r²SCAN run on zircon-type NbBO4 finished: highest phonon frequency ω_max = 1145 cm⁻¹, frequency of the highest longitudinal optical (LO) mode at the Γ point = 1143 cm⁻¹, average phonon frequency = 543 cm⁻¹, Debye characteristic temperature from the first moment of the phonon spectrum = 1042 K, maximum phonon gap width Δω_max = 31 cm⁻¹, ZPVE = 101.0 meV/atom
r²SCAN run on Na2TbMoO4(PO4) [Ibca] finished: highest phonon frequency ω_max = 1150 cm⁻¹
r²SCAN+rVV10 run on Mg5TeSe4 [P3m1] finished: highest phonon frequency ω_max = 337 cm⁻¹, frequency of the highest longitudinal optical (LO) mode at the Γ point = 337 cm⁻¹, average phonon frequency = 185 cm⁻¹, Debye characteristic temperature from the first moment of the phonon spectrum = 354 K, maximum phonon gap width Δω_max = 69 cm⁻¹, ZPVE = 34.3 meV/atom
r²SCAN+rVV10 run on calcium lanthanum indium telluride (Ca2LaInTe4) [P2/m] (remark: may be too low, without LO-TO splitting) finished: highest phonon frequency ω_max = 207 cm⁻¹
r²SCAN run on potassium yttrium beryllium fluoride (KYBeF6) [P21/m] finished: highest phonon frequency ω_max = 929 cm⁻¹, frequency of the highest longitudinal optical (LO) mode at the Γ point = 929 cm⁻¹, average phonon frequency = 312 cm⁻¹, Debye characteristic temperature from the first moment of the phonon spectrum = 598 K, maximum phonon gap width Δω_max = 153 cm⁻¹, ZPVE = 58.0 meV/atom
r²SCAN+U run on bismuth nickel tantalum oxide (BiNiTaO6) [P42nm] finished: highest phonon frequency ω_max = 796 cm⁻¹, average phonon frequency = 347 cm⁻¹, Debye characteristic temperature from the first moment of the phonon spectrum = 666 K, maximum phonon gap width Δω_max = 66 cm⁻¹, ZPVE = 64.5 meV/atom, specific heat capacity at constant volume cV (T = 298 K) = 0.319 J/(g K)
r²SCAN run on V3SiC [Cmcm] finished: highest phonon frequency ω_max = 726 cm⁻¹, average phonon frequency = 355 cm⁻¹, Debye characteristic temperature from the first moment of the phonon spectrum = 681 K, maximum phonon gap width Δω_max = 151 cm⁻¹, ZPVE = 66.0 meV/atom, specific heat capacity at constant volume cV (T = 298 K) = 0.501 J/(g K)
r²SCAN+U run on MnBO3 [C2/c] finished: highest phonon frequency ω_max = 1320 cm⁻¹, frequency of the highest longitudinal optical (LO) mode at the Γ point = 1316 cm⁻¹, average phonon frequency = 542 cm⁻¹, Debye characteristic temperature from the first moment of the phonon spectrum = 1040 K, maximum phonon gap width Δω_max = 244 cm⁻¹, ZPVE = 100.8 meV/atom
r²SCAN run on Co-Mn-Al compound Co2MnAl [Fm-3m] finished: highest phonon frequency ω_max = 377 cm⁻¹, average phonon frequency = 255 cm⁻¹, Debye characteristic temperature from the first moment of the phonon spectrum = 488 K, maximum phonon gap width Δω_max = 54 cm⁻¹, ZPVE = 47.3 meV/atom, specific heat capacity at constant volume cV (T = 298 K) = 0.438 J/(g K)
r²SCAN+rVV10 run on Ba3OS2 [P-3m1] finished: highest phonon frequency ω_max = 331 cm⁻¹, frequency of the highest longitudinal optical (LO) mode at the Γ point = 331 cm⁻¹, average phonon frequency = 138 cm⁻¹, Debye characteristic temperature from the first moment of the phonon spectrum = 265 K, maximum phonon gap width Δω_max = 0 cm⁻¹, ZPVE = 25.7 meV/atom
r²SCAN run on Dy3Au3Sb4 [I-43d] finished: highest phonon frequency ω_max = 174 cm⁻¹, average phonon frequency = 102 cm⁻¹, Debye characteristic temperature from the first moment of the phonon spectrum = 196 K, maximum phonon gap width Δω_max = 0 cm⁻¹, ZPVE = 19.0 meV/atom, specific heat capacity at constant volume cV (T = 298 K) = 0.156 J/(g K)
r²SCAN run on samarium iron aluminum sulfide (Sm3FeAlS7) [P63] finished: highest phonon frequency ω_max = 493 cm⁻¹, frequency of the highest longitudinal optical (LO) mode at the Γ point = 491 cm⁻¹, average phonon frequency = 205 cm⁻¹, Debye characteristic temperature from the first moment of the phonon spectrum = 393 K, maximum phonon gap width Δω_max = 68 cm⁻¹, ZPVE = 38.1 meV/atom
r²SCAN+U+rVV10 run on Rb2MnCl6 [Fm-3m] finished: highest phonon frequency ω_max = 369 cm⁻¹, frequency of the highest longitudinal optical (LO) mode at the Γ point = 363 cm⁻¹, average phonon frequency = 157 cm⁻¹, Debye characteristic temperature from the first moment of the phonon spectrum = 302 K, maximum phonon gap width Δω_max = 43 cm⁻¹, ZPVE = 29.3 meV/atom
r²SCAN run on Mg2OSe [Pmmn] finished: highest phonon frequency ω_max = 617 cm⁻¹, frequency of the highest longitudinal optical (LO) mode at the Γ point = 617 cm⁻¹, average phonon frequency = 278 cm⁻¹, Debye characteristic temperature from the first moment of the phonon spectrum = 534 K, maximum phonon gap width Δω_max = 0 cm⁻¹, ZPVE = 51.8 meV/atom
r²SCAN+U run on niobium vanadium oxide (NbVO4) [P21/c] finished: highest phonon frequency ω_max = 811 cm⁻¹, average phonon frequency = 375 cm⁻¹, Debye characteristic temperature from the first moment of the phonon spectrum = 719 K, ZPVE = 69.8 meV/atom, specific heat capacity at constant volume cV (T = 298 K) = 0.543 J/(g K)
r²SCAN run on Heusler Ni2VGa finished: highest phonon frequency ω_max = 273 cm⁻¹, average phonon frequency = 168 cm⁻¹, Debye characteristic temperature from the first moment of the phonon spectrum = 322 K, maximum phonon gap width Δω_max = 0 cm⁻¹, ZPVE = 31.2 meV/atom, specific heat capacity at constant volume cV (T = 298 K) = 0.394 J/(g K)